Simulation summary

1. Fe1 V4 W3 in Im-3m: r²SCAN mean atomic volume 13.8 Å³ per atom
2. R-phase BiFeO<sub>3</sub>, -3% biaxial strain in the (0001) plane: PBEsol0 lowest q = 0 optical phonon frequency ν<sub>opt</sub> (minus sign if imaginary) 92.06 cm^-1
3. Bi1 Cs2 P1 Sr2 in P4mm: r²SCAN+rVV10 principal EFG component V<sub>zz</sub> at the Sr site -5.43 ×10²¹ V/m², quadrupole asymmetry parameter for strontium 0.44, size of the Sr NMR quadrupolar coupling C<sub>Q</sub> 40.0 MHz, highest-frequency Sr NQR line 6.56 MHz, principal EFG component V<sub>zz</sub> at the Bi site 15.1 ×10²¹ V/m², quadrupole asymmetry parameter for bismuth 0.00
4. Al2 Au1 Ba1 in R3m: r²SCAN interband contribution to ε<sub>2</sub> at 0.5 eV 28, interband contribution to ε<sub>2</sub> at 0.75 eV 29, interband contribution to ε<sub>2</sub> at 1 eV 32, interband contribution to ε<sub>2</sub> at 1.25 eV 30, interband contribution to ε<sub>2</sub> at 1.5 eV 12, interband contribution to ε<sub>2</sub> at 2 eV 8.7
5. Fe1 Ga3 Ge2 La3(10-10) surface in P-62m, 12.3 Å film: HSE06 workfunction 2.85 eV
6. Ca1 Cs4 F12 Mn3 in Im-3m: r²SCAN+U Néel temperature T<sub>N</sub> 34 K, mean-field ordering temperature 53 K, Weiss temperature -55 K, energy width of the spin-wave spectrum 5.5 meV, spin-wave velocity v<sub>sw</sub> (maximum) 2.1 km s⁻¹
7. Co1 Hf1 P1 in Pnma, conduction-band electrons: r²SCAN with spin–orbit coupling (remark: The undoped crystal's own electrons and holes change the coefficient by 10 μV/K or more up to 10²⁰ per cm³ at 300 K, up to 10²¹ at 600 K and up to 10²¹ at 900 K, and the second set's often at heavier doping and lower temperature too. Those values hang on the overlap, and on giving electrons and holes the same relaxation time. r2SCAN can close a real gap. HSE06 gives these bands no gap) maximum power factor divided by relaxation time at 300 K 4.3 ×10¹⁰ W/(m K² s), maximum power factor divided by relaxation time at 600 K 14 ×10¹⁰ W/(m K² s), maximum power factor divided by relaxation time at 900 K 18 ×10¹⁰ W/(m K² s)
8. Ba1 Bi2 Zr2 in I4/mmm: r²SCAN+rVV10 principal EFG component V<sub>zz</sub> at the Ba site -4.81 ×10²¹ V/m², quadrupole asymmetry parameter for barium 0.02, size of the Ba NMR quadrupolar coupling C<sub>Q</sub> 27.4 MHz, highest-frequency Ba NQR line 13.7 MHz, principal EFG component V<sub>zz</sub> at the Zr site 4.94 ×10²¹ V/m², quadrupole asymmetry parameter for zirconium 0.26
9. B11 TiCu, +1.5% biaxial strain in the (110) plane: EAM (force field) elastic strain energy 4.293 meV atom⁻¹, average in-plane stress (tensile positive) 2.963 GPa
10. Eu2 Ge1 in Pnma: r²SCAN magnetic moment at the Ge site -0.20 μ_B
11. Ag1 Br2 Cl6 in C2/c: r²SCAN+rVV10 in-plane conduction-band effective mass 39 m_e, electron effective mass for density of states calculations 8.5 m_e, CB effective density of states at 300 K 6.2e+20 cm^-3, gap to the next-higher conduction band in the same spin channel 0.00 eV, hole mass 6.6 m_e, in-plane hole mass 6.2 m_e
12. As2 Ba1 O8 Ti1 in C2/m: LDA theoretical bandgap 2.58 eV
13. Cd<sub>2</sub>ZrF<sub>8</sub>·6H<sub>2</sub>O in C2/c: r²SCAN+rVV10 RMS atomic displacement (F, a axis, 298 K) 0.128 angstrom, rms displacement of F along the b axis at 298 K 0.128 angstrom, rms vibrational amplitude of fluorine in the c direction at 298 K 0.150 angstrom
14. Ba6 Cd1 In3 Na2 in Immm: GGA-PBEsol N(E) within ~0.4 eV of E<sub>F</sub> 0.915 states/eV per atom, ΔE<sub>mix</sub> vs. Fm-3m Ba<sub>2</sub>CdIn and Fm-3m Ba<sub>2</sub>NaIn -8.295 meV atom⁻¹
15. N2 Ti4 Zn1 in Cmcm: r²SCAN minimum Ti–N interatomic distance 2.06 angstrom, minimum Ti–Zn interatomic distance 2.54 angstrom
16. Au1 Pd3 Ti2 in P4mm: r²SCAN DOS at the Fermi level 0.35 per eV per atom